Simulation summary

With r2SCAN meta-GGA, we obtain for MoNiAu<sub>2</sub> [P4mm] a real part ε<sub>1</sub> of the complex permittivity for 633 nm light of -9.3 and an imaginary relative permittivity (2nk) at 633 nm of 23.

Calculations on valence-band holes in MgBe<sub>2</sub>N<sub>2</sub> [P-3m1] with HSE06 + SOC yield a thermoelectric power at 300 K and a carrier density of 1e+18 cm⁻³ of 597 uV/K, a thermoelectric power at 300 K and a carrier density of 1e+19 cm⁻³ of 400 uV/K, a thermoelectric power at 300 K and a carrier density of 1e+20 cm⁻³ of 210 uV/K and a thermoelectric power at 300 K and a carrier density of 1e+21 cm⁻³ of 63 uV/K.

With r2SCAN meta-GGA, we obtain for Ca2GeN2 [Cmce] an elastic stiffness C44 of 57.7 GPa, an elastic stiffness C55 of 52.9 GPa and an elastic stiffness C66 of 63.6 GPa.

With r2SCAN+rVV10, we obtain for melt-quenched amorphous Si<sub>0.8</sub>Zn<sub>0.12</sub>P<sub>0.08</sub>O<sub>x</sub> (remark: a learned potential made the glass; the cells have voids) an optical dielectric constant of 2.20 and a static permittivity ε<sub>s</sub> of 4.39.

With r2SCAN meta-GGA, we obtain for SrNiGaGe<sub>2</sub> [I-4m2] a volume-specific absorption cross-section σ<sub>abs</sub>/V of a small sphere in H₂O (400–700 nm) of 17 μm²/μm³ and a volume-specific absorption cross-section σ<sub>abs</sub>/V of a small sphere in H₂O (700–1350 nm) of 5.5 μm²/μm³.

Measurements on Ba3ZnSb2O9 (P63/mmc) find a static permittivity of 13 (ceramic, at 7.7 GHz). With PBE0, we obtain for 6H-Ba<sub>3</sub>ZnSb<sub>2</sub>O<sub>9</sub> an ε(0) of 22.2.

With r2SCAN meta-GGA, we obtain for In3GaP2Sb2 [Cm] a highest Γ-point phonon frequency of the simulation cell of 331.4 1/cm.

Calculations on amorphous Ge39S36.6Se24.4 with a learned potential yield a mass density of 3.572 g/cm3, a total atomic number density of 36.253 atoms/nm³ and a mean coordination number ⟨r⟩ of 2.754.

With r2SCAN meta-GGA, we obtain for Mg2HgS3 [Fdd2] a net magnetization of 0.00 μB per atom.

With r2SCAN meta-GGA, we obtain for LaYO3 [P3m1] (-2.25% biaxial strain in the (0001) plane) an a of 3.715 Å, a lattice parameter c of 6.146 Å, a ρ of 6.234 g/cm3, a mean nearest-neighbor separation of 2.315 Å, a minimum first-shell distance around O of 2.200 Å and a longest O–neighbour distance in the first coordination sphere of 3.152 Å.

Calculations on ThBC [P4<sub>1</sub>22] with r2SCAN meta-GGA yield a bulk modulus B of 134 GPa.

Calculations on strontium hexafluorotitanate [R-3m] with RS-DDH yield a calculated energy band gap of 8.99 eV.

Calculations on the (110) surface of BaMg [P4/mmm] (12.2 Å slab) with DFT (PBEsol) yield an average DOS within approximately ±0.2 eV of the Fermi level of 1.050 states/eV per atom.

With HSE06 + SOC, we obtain for the junction between Ge and In<sub>0.125</sub>Ga<sub>0.875</sub>As<sub>0.5625</sub>P<sub>0.4375</sub> on a (110) Ge substrate a hole barrier from Ge into In<sub>0.125</sub>Ga<sub>0.875</sub>As<sub>0.5625</sub>P<sub>0.4375</sub> of 0.724 eV, a calculated energy gap of Ge of 0.716 eV and a calculated energy gap of In<sub>0.125</sub>Ga<sub>0.875</sub>As<sub>0.5625</sub>P<sub>0.4375</sub> of 1.530 eV.

With r2SCAN meta-GGA, we obtain for Er<sub>2</sub>MgSi<sub>2</sub> [P4/mbm] a ΔE<sub>f</sub> of -0.78 eV per atom.

With TASK, we obtain for Ba<sub>2</sub>SrMn<sub>2</sub>O<sub>8</sub> [R-3m] a maximum site-projected spin moment of 1.880 μB.

With r2SCAN meta-GGA, we obtain for Y<sub>8</sub>IrIn<sub>2</sub> [C2/m] a V/N of 28.5 A^3/atom.

Calculations on CsTlCu<sub>2</sub>I<sub>4</sub> [I222] with r2SCAN+rVV10 yield a hole effective mass along [010] of 4.7 m0, a hole effective mass along a of 8.8 m0 and a hole effective mass along the c axis of 9.8 m0.

Calculations on Ga<sub>3</sub>P<sub>2</sub>As [P3m1] (-2.25% (0001) biaxial strain, out-of-plane dimension fixed) with DFT (PBEsol) yield a mean nearest-neighbor separation of 2.339 Å, a minimum first-shell distance around As of 2.374 Å and a longest As–neighbour distance in the first coordination sphere of 2.421 Å.

With r2SCAN with HSE06 band edges, we obtain for the point defect Eu<sub>Ag</sub> in silver metaphosphate [P2<sub>1</sub>/c] (under the most favorable growth conditions for the defect) (remark: further charges may be stable) a formation energy at the VBM for charge state +2 of -0.48 eV, a formation energy at the VBM for charge state +1 of 0.76 eV and a formation energy at the VBM for charge state 0 of 4.41 eV.

With r2SCAN meta-GGA, we obtain for ScGa<sub>2</sub> [Cmmm] an ε<sub>2</sub>^inter(0.5 eV) of 55, an ε<sub>2</sub>^inter(0.75 eV) of 50, an ε<sub>2</sub>^inter(1 eV) of 44, an ε<sub>2</sub>^inter(1.25 eV) of 33, an ε<sub>2</sub>^inter(1.5 eV) of 27 and an ε<sub>2</sub>^inter(2 eV) of 28.

With r2SCAN+U, we obtain for the (02-21) surface of Cu<sub>3</sub>Co<sub>3</sub>Te<sub>2</sub>O<sub>12</sub> [R-3] (on: cation) (remark: with the NH3 split) an E<sub>ads</sub>(NH<sub>3</sub>) on a metal or metalloid ion of -2.51 eV.

With r2SCAN meta-GGA, we obtain for Ti<sub>6</sub>AlSb [Pm-3] a ΔE<sub>f</sub> of -0.34 eV per atom.

With r2SCAN meta-GGA, we obtain for Y<sub>2</sub>UPu<sub>3</sub>N<sub>6</sub> [C2/m] a closest U–N contact distance of 2.30 Å, a closest Y–N contact distance of 2.44 Å and a closest Pu–N contact distance of 2.50 Å.